Ti3NiPd2Ge3 (space group Amm2) by r2SCAN => mean distance from Ni to its 4 nearest neighbours 2.372 Å